DFT results

MgGaAlTe₄ in I4̄ was studied in r²SCAN+rVV10, where its field gradient Vzz (Mg) equals 0.25 ×10²¹ V/m², its field gradient's asymmetry (Mg) equals 0.00, its quadrupole coupling size (Mg) equals 1.22 MHz, its highest NQR line (Mg) equals 0.366 MHz, its field gradient Vzz (Ga) equals -0.45 ×10²¹ V/m² and its field gradient's asymmetry (Ga) equals 0.00.
Within r2SCAN, V3P2 in Pnma is found to have a nearest neighbours (V–P) of 2.33 Å.
Within r2SCAN, Ca₃InP₃ in Pnma (at T = 300 K) is found to have a lattice thermal conductivity within one 100 nm grain (a) of 1.2 W/(m K), a lattice thermal conductivity within one 100 nm grain (b) of 2.5 W/(m K) and a lattice thermal conductivity within one 100 nm grain (c) of 1.3 W/(m K).
Within r2SCAN, CaYPd₆ in P4/mmm is found to have an electrons per atom (filled shells, Y 4d) of 1.9, a band centre from the Fermi level (filled shells, Y 4d) of -2.83 eV, an electrons per atom (filled shells, Pd 4d) of 9.4 and a band centre from the Fermi level (filled shells, Pd 4d) of -2.38 eV.
Within AFQMC on the volume (with the RPA's size correction), CaCuSeF in P4/nmm is found to have a volume by AFQMC of 16.50 Å³ per atom, a correction by AFQMC to the volume of 1.1 % and a bulk modulus by AFQMC of 60 GPa.
GaN with an amorphous Al₀.₈Dy₀.₂O₁.₅ overlayer was studied in r²SCAN with hybrid band edges (remark: a learned potential made the glass; this method failed a lab check: barrier for electrons; 4f levels left out), where its electron barrier equals 2.33 eV.
SrMg5Zn2 in Immm was studied in r2SCAN, where its mean Bader charge (Sr) equals 1.33 e, its mean Bader charge (Mg) equals 1.01 e and its mean Bader charge (Zn) equals -3.19 e.
AuInSe₂ in R3̄m was studied in HSE06, where its calculated band gap equals 0.80 eV.
A F(O) center in ZrO₂ in Pca2₁ (Wyckoff site 4a, x = 0.13, y = 0.43, z = 0.36) was studied in HSE06 (remark: further charges may be stable), where its zero phonon line (hole capture at charge 0) equals 5.14 eV, its relaxation energy (hole capture at charge 0) equals 0.97 eV, its mean phonon energy (hole capture at charge 0) equals 65 meV, its lower bound on the Huang Rhys factor (hole capture at charge 0) equals 14.9, its classical barrier to nonradiative capture (hole capture at charge 0) equals 4.48 eV and its emission peak if radiative (hole capture at charge 0) equals 4.17 eV.
La₂W₂N₅ in P4/mmm was studied in r2SCAN, where its bulk modulus equals 213 GPa.
ordered MnI₂.₅Br₀.₅ in Pm was studied in r²SCAN+U+rVV10, where its formation energy equals -0.57 eV/atom.
Fe₂NiAl in Immm was studied in r2SCAN, where its states at the Fermi level per eV per atom of its element (Fe 3d) equals 0.50, its states at the Fermi level per eV per atom of its element (Ni 3d) equals 0.57 and its states at the Fermi level per eV per atom of its element (Al 3p) equals 0.23.
AuAl₂ on β-Ga₂O₃(100) was studied in r2SCAN, where its interface energy equals -2.48 J/m².
Within PBEsol, ZnIn₂HfO₆ in R3 is found to have a formation energy of -2.09 eV/atom.
CaSnZn₂O₄ in P2/m was studied in RPA@r²SCAN, where its formation energy equals -1.73 eV/atom.
Within r2SCAN, a neutral C vacancy (site 2 of 2) in Si7C3 in I-4m2 (50-atom cell) is found to have a mean outward shift of the defect site's first shell of neighbours of -0.010 Å and a largest shift of a host atom of 0.218 Å.
Ca₂HfWO₆ in P2₁/c was studied in r²SCAN+U, where its volume equals 12.4 Å³/atom.
Within PBEsol, KMn₂F₇ in Cmmm is found to have a density of states within about 0.2 eV of the Fermi level of 0.170 states/eV per atom, a spin polarisation near the Fermi level of 100 % and a largest spin moment on one atom of 3.419 μB.
Bi₂InS₄I in C2/m was studied in r²SCAN+rVV10 shifted to the HSE06 gap, where its refractive index at 589 nm (at 19° from c) equals 3.24, its refractive index at 589 nm (at 44° from a) equals 3.51 and its refractive index at 589 nm (along b) equals 3.54.
TiMnPd₄ in C2/m was studied in r²SCAN + spin-orbit coupling, where its orbital moments (spins along b, Ti) equals 0.002 μB.
Ra₂LaRuO₆ in Fm3̄m was studied in r²SCAN shifted to the HSE06 gap, where its refractive index at long wavelengths equals 2.25, its electronic permittivity equals 5.07, its refractive index at 589 nm equals 2.38, its onset of direct absorption at 1 per μm equals 2.94 eV, its calculated onset above band gap equals 0.59 eV and its onset of direct absorption at 10 per μm equals 3.04 eV.
Within r²SCAN with HSE06 band edges, a Mg(Ga) center in Ba₄Ga₂O₇ in P2₁/c (Wyckoff position 4e at (0.07, 0.07, 0.2)) is found to have a transition level above valence band (+1/-1) of 1.35 eV and a transition level below conduction band (+1/-1) of 3.69 eV.
Conduction electrons in Ba₃YIrO₆ in R3̄c was studied in HSE06 + spin-orbit coupling, where its Seebeck coefficient at 900 K (doping 1e+18 per cm³) equals -764 μV/K, its Seebeck coefficient at 900 K (doping 1e+19 per cm³) equals -565 μV/K, its Seebeck coefficient at 900 K (doping 1e+20 per cm³) equals -368 μV/K and its Seebeck coefficient at 900 K (doping 1e+21 per cm³) equals -176 μV/K.
Cr3O8 in C2/m was studied in r²SCAN+U+rVV10, where its largest spin moment within a sphere equals 1.63 μB.